DFT results

crystal, symmetry, case, method, remark, barrier to splitting gaseous H2 in r2SCAN [eV], barrier to splitting adsorbed H2 in r2SCAN [eV], transition-state energy for splitting H2 in r2SCAN [eV], energy of H2's fragments side by side in r2SCAN [eV]
Pr3Cu4Ge4, Immm, (011) surface, r²SCAN, "on (011), nearest to Ge and Pr", 0.21, 0.38, 0.21, 0.03